First-principles data

At the r2SCAN+rVV10 level, Zr<sub>2</sub>Ge<sub>2</sub>SbTe (P4mm) shows a unit cell volume of 127.5 Å³ and a number of formula units Z of 1. According to r²SCAN, LaY<sub>2</sub>Fe<sub>8</sub>Ni (R3m) has a unit cell volume (hexagonal axes, Z = 3) of 575.5 Å³ and a volume per atom of 15.98 Å³. According to r²SCAN, Ti<sub>2</sub>CuZn (Fm-3m) has a volume of the unit cell of 239.0 Å³ and a number of formula units Z of 4. According to r²SCAN, Ti<sub>2</sub>CoIn (C2/m) has a unit cell volume (16 atoms) of 267.5 Å³. At the r2SCAN+rVV10 level, Ba<sub>2</sub>CdAs<sub>2</sub> (Ibam) shows a cell volume V of 646.0 Å³ and a number of atoms in the cell of 20. At the DFT-LDA level, SiTeO4 (Cmmm) shows a unit-cell volume of 129.1 Å³ and a number of formula units Z of 2. At the PET-OMAD-S (machine-learned potential) level, Hf<sub>3</sub>NbRh<sub>12</sub> (Im-3m) shows a unit cell volume of 466.7 Å³, a number of formula units Z of 2 and a volume per atom of 14.58 Å³. According to r²SCAN, Hf2MoCN2 (Imm2, orthorhombic) has a volume of the conventional unit cell of 136.8 Å³ and a number of formula units Z of 2. According to BEEF-vdW, Ru<sub>2</sub>Al<sub>3</sub> (I4/mmm) has a unit-cell volume (Z = 2) of 138.5 Å³. According to r²SCAN, Hf3TiFe8 (R3m) (remark: doubtful) has a unit cell volume (hexagonal axes) of 510.8 Å³ and a number of formula units Z of 3. According to r2SCAN+D3(BJ), In<sub>2</sub>NP (P-6m2) has a unit cell volume of 83.95 Å³ and a number of atoms in the cell of 4. At the r2SCAN+rVV10 level, MgRh<sub>2</sub>B<sub>2</sub> (I4/mmm) shows a cell volume (10 atoms) of 115.3 Å³. At the HSE level, La2AlSi2 (Immm) shows a conventional cell volume (10 atoms) of 234.1 Å³. At the r2SCAN+SOC level, Zr<sub>2</sub>Pd<sub>3</sub>Ag (P4mm) shows a volume of the conventional unit cell of 105.4 Å³, a number of formula units Z of 1 and a volume per atom of 17.56 Å³. At the GGA-PBEsol level, Mg<sub>2</sub>PdAg (Fm-3m) shows a cell volume of 265.0 Å³ and a number of atoms in the cell of 16. According to r²SCAN, Ba<sub>2</sub>InGe<sub>2</sub> (P4/mbm) has a unit cell volume (Z = 2) of 310.1 Å³. At the r2SCAN+U level, SrY<sub>2</sub>NiO<sub>5</sub> (P2<sub>1</sub>/c) shows a cell volume (Z = 4) of 475.2 Å³. At the GGA-PBEsol level, Pb2SSe (R-3m) shows a cell volume (hexagonal axes) of 322.8 Å³ and a number of formula units Z of 3. At the DFT-LDA level, Mg8SeSTe6 (Pm, monoclinic) shows a cell volume V of 480.3 Å³ and a number of formula units Z of 1. According to r²SCAN, ZrGaSi2 (Imma) has a conventional cell volume (48 atoms) of 841.4 Å³ and a volume per atom of 17.53 Å³. At the r²SCAN level, Pt2Co3NiCu2Ru8 (I4mm) (remark: doubtful: the cell isn't fully relaxed) shows a volume of the unit cell (Z = 2) of 413.7 Å³ and a volume per atom of 12.93 Å³. At the PET-OMAD-S (machine-learned potential) level, PtCuAl<sub>4</sub> (C2/m) shows a conventional cell volume of 393.9 Å³ and a number of atoms in the cell of 24. At the LAK level, SnSi<sub>2</sub> (Imm2) shows a volume of the conventional unit cell (Z = 4) of 304.6 Å³. According to r²SCAN, YWMoO6 (P312) has a volume of the conventional unit cell (Z = 1) of 115.1 Å³. According to revTPSS, chalcopyrite AgAlS<sub>2</sub> has a unit cell volume (Z = 4) of 340.0 Å³. According to Stillinger-Weber (force field), CdHgZnSe3 (P3m1) has a unit cell volume (Z = 1) of 156.1 Å³ and a volume per atom of 26.02 Å³. At the PET-OMAD-S (machine-learned potential) level, GaAl<sub>2</sub>B<sub>2</sub>As<sub>5</sub> (Imm2) shows a cell volume (20 atoms) of 376.2 Å³ and a volume per atom of 18.81 Å³. At the GGA-PBEsol level, SrCa<sub>3</sub>Ir<sub>2</sub>Au<sub>2</sub>In<sub>8</sub> (Cm) shows a cell volume V of 733.0 Å³ and a number of formula units Z of 2. According to BLYP, BiAs (R3m) (remark: doubtful: it relaxed to a cell whose proportions differ from the given one's by over 8%) has a volume of the conventional unit cell (hexagonal axes, Z = 3) of 203.7 Å³. According to r2SCAN+U, KTl<sub>2</sub>Cu<sub>2</sub>F<sub>7</sub> (I4/mmm) has a conventional cell volume (24 atoms) of 367.4 Å³. According to DFT-LDA, Cu<sub>3</sub>Sn (P6<sub>3</sub>/mmc) has a cell volume V (8 atoms) of 108.6 Å³. According to HSEsol, Y<sub>3</sub>Pd<sub>2</sub>In<sub>3</sub> (P-62m) has a volume of the unit cell (8 atoms) of 181.7 Å³ and a volume per atom of 22.71 Å³.